Simulation summary

| Formula | Symmetry | Method | Result | experimental value |
|---|---|---|---|---|
| orthorhombic Ru$_2$GdSiC | Cmcm, no. 63 | DFT (r2SCAN) | distance to the convex hull 0.0 meV/atom; atomization energy per atom 6.44 eV/atom; density of states at the Fermi level 0.44 per eV per atom; Sommerfeld parameter γ from the bare DOS at E$_F$ 5.25 mJ/(mol K²); D$_{calc}$ 8.78 g cm⁻³ | - |
| tetragonal ZnNi$_4$Y$_2$Si$_3$ | P$\bar{4}$m2, no. 115 | DFT (r2SCAN) | distance to the convex hull 0.0 meV/atom; atomization energy per atom 4.99 eV/atom; density of states at the Fermi level 0.55 per eV per atom; Sommerfeld parameter γ from the bare DOS at E$_F$ 12.9 mJ/(mol K²); D$_{calc}$ 6.25 g cm⁻³ | - |
| VCoNi | Cmcm | DFT (r2SCAN) | distance to the convex hull 42 meV/atom; atomization energy per atom 4.81 eV/atom; density of states at the Fermi level 0.45 per eV per atom; Sommerfeld parameter γ from the bare DOS at E$_F$ 3.21 mJ/(mol K²); D$_{calc}$ 8.24 g cm⁻³ | - |
| NaCl-type BiLu | - | r²SCAN+rVV10 | C$_V$ at 50 K 29.4 J/(mol K); C$_V$ at 100 K 43.0 J/(mol K); C$_V$ at 200 K 48.0 J/(mol K); C$_V$ at 298 K 49.0 J/(mol K); C$_V$ at 600 K 49.6 J/(mol K); C$_V$ at 1000 K 49.8 J/(mol K) | - |
| trigonal Ga$_2$Mn$_2$Si | P$\bar{3}$m1, no. 164 | PBEsol+DMFT | Sommerfeld constant 58.05 mJ/(mol K²) | - |
| orthorhombic AlNiPdPt | Pmmm, no. 47 | PBEsol+DMFT | Sommerfeld constant 19.144 mJ/(mol K²) | - |
| cubic NiTiSb | F$\bar{4}$3m, no. 216 | PBEsol+DMFT | Sommerfeld constant 8.835 mJ/(mol K²) | - |
| TlBr | Cmcm | r²SCAN+rVV10 | vibrational entropy at 50 K 35.2 J/(mol K); vibrational entropy at 100 K 65.2 J/(mol K); vibrational entropy at 200 K 98.6 J/(mol K); vibrational entropy at 298 K 118.2 J/(mol K); vibrational entropy at 600 K 153.0 J/(mol K); vibrational entropy at 1000 K 178.4 J/(mol K) | TlBr (Pm-3m): standard entropy 28.6 cal/(mol K) (298.15 K) |